| Formula | Space group | Method | Total magnetic moment per formula unit [μB] |
|---|---|---|---|
| Na2Ag2Sn | R-3m | r²SCAN | 0.00 |
| Li4Pd2HF | P-6m2 | r²SCAN | 0.00 |